DFT results

LiNbBr6 (#148) was studied in hybrid DFT (HSE06), where its theoretical band gap equals 2.07 eV.
MgCo2P2 (#139) was studied in DFT (r2SCAN) (remark: metallic, and in good metals electrons carry most of the heat), where its bulk over shear modulus equals 2.00, its longitudinal sound speed equals 6.94 km/s, its transverse sound speed equals 3.80 km/s, its mean sound speed equals 4.24 km/s, its Debye temperature equals 541 K and its minimum lattice thermal conductivity equals 1.5 W/(m K).
Within r2SCAN+rVV10, GeSc2Te4 (R-3m) (+1.5% biaxial strain in the (0001) plane) is found to have an energy relative to the unstrained cell of 3.567 meV/atom and a mean in-plane stress, positive in tension of 1.282 GPa.
Within DFT (r2SCAN), Mg3PdAg2 (#123) is found to have a shear modulus of 33.8 GPa, a Young's modulus of 88.6 GPa, a Poisson ratio of 0.31, a density of 6.33 g/cm³, a hydrostatic bulk modulus of 78.8 GPa and a universal anisotropy index of 2.0.